First-principles data

Formula; Symmetry; Method; Remark; Result
monoclinic K3ScCr2Se6; C2/m; r²SCAN shifted to the HSE06 gap; -; "long-wavelength index of refraction 2.58; electronic contribution to the dielectric constant 6.67; RI at 589 nm 3.14; zero-frequency electronic birefringence Δn(0) 0.279; birefringence value (Δn) at λ = 589 nm 0.708; energy at which direct absorption first reaches 1 per micrometre 2.17 eV"
rhombohedral Ga4B3N6Sb; R3m; PET-OMat-S (machine-learned potential); -; formation energy -0.16 eV atom⁻¹
tetragonal Ti2MoIn; P4/mmm; DFT-r2SCAN; -; "Ti 3d electron count per atom (filled states) 2.8; band center ε_3d − E_F of occupied Ti states -1.54 eV; Mo 4d electron count per atom (filled states) 5.4; band center ε_4d − E_F of occupied Mo states -1.82 eV; In 5s electron count per atom (filled states) 1.1; band center ε_5s − E_F of occupied In states -6.13 eV"
orthorhombic Ba2PtF6; Cmce; DFT-HSE06; -; "electronic contribution to the dielectric constant 2.40; refr. index 1.55; optical anisotropy Δn 0.008; sub-gap reflectivity R 0.046; electronic polarisability 12.6 Å³ per formula unit"
K5Na(S2O6)2Cl2; P4/mnc; DFT-r2SCAN; -; "⟨q_Bader⟩(K) 0.89 e; ⟨q_Bader⟩(Na) 0.89 e; ⟨q_Bader⟩(S) 3.29 e; ⟨q_Bader⟩(Cl) -0.83 e; ⟨q_Bader⟩(O) -1.41 e"
MnPd15Au4; P4/mmm; DFT-r2SCAN; -; mean atomic volume 15.4 Å3/atom
P-4m2 InGaP2(100) [zincblende (110)] on P-4m2 AlInAs2(112) [zincblende (110)], fit 3; -; r²SCAN+rVV10 with HSE06 band edges; not checked against measurements; "valence band offset of InGaP2 with respect to AlInAs2 -0.23 eV; conduction band offset of InGaP2 with respect to AlInAs2 0.15 eV"
tetragonal ScCu2Ge2; P4/nmm; DFT-r2SCAN; -; "ε′(633 nm) -5.2; optical dielectric constant (imaginary part, 633 nm) 29"